Simulation summary

Calculations on Bi2Ag2SeS3 [Imm2, orthorhombic] with r2SCAN yield a distance to the convex hull of 49 meV per atom, an E_coh of 2.98 eV/atom, a ρ of 7.22 g/cc and a formation enthalpy with spin-orbit coupling of -0.200 eV/atom.